Simulation summary

Formula & Symmetry & Case & Theory & Hole mass (harmonic mean over directions) [m_e] & Largest spin moment on one atom [μB] & Energy relative to the unstrained cell [meV/atom] & Mean in-plane stress, positive in tension [GPa] \\
\hline
MgMnMo$_2$O$_8$ & P2 & (010) plane strained biaxially by +1%, remaining dimensions unchanged & PBEsol & 1.079 & 4.162 & 1.890 & 3.233 \\